Calculations on Ba2Ni2Rh (R-3m) with r2SCAN+rVV10 yield a monolayer thickness excluding van der Waals radii of 4.81 Å, a lattice strain on going from bulk to free-standing monolayer of 0.4 %, a bulk interlayer spacing of 9.05 Å and a d_min (interlayer, atom to atom) of 4.16 Å. With r2SCAN+rVV10, we obtain for Ra(AsF6)2 (P1) a monolayer thickness excluding van der Waals radii of 7.55 Å, a bulk interlayer spacing of 9.12 Å and a d_min (interlayer, atom to atom) of 2.76 Å. Calculations on the iron vanadium telluride FeVTe4 (C2/m) with r2SCAN+rVV10 yield a monolayer thickness excluding van der Waals radii of 3.30 Å, a bulk interlayer spacing of 6.48 Å and a d_min (interlayer, atom to atom) of 3.89 Å. Calculations on PbHfI6 (C2/m) with r2SCAN+rVV10 yield a monolayer thickness excluding van der Waals radii of 4.12 Å, a bulk interlayer spacing of 6.24 Å and a d_min (interlayer, atom to atom) of 4.19 Å. With r2SCAN+rVV10, we obtain for the magnesium aluminum sulfide Mg2Al2S5 (P-3m1) a monolayer thickness excluding van der Waals radii of 11.97 Å, a lattice strain on going from bulk to free-standing monolayer of 0.0 %, a bulk interlayer spacing of 15.21 Å and a d_min (interlayer, atom to atom) of 3.88 Å.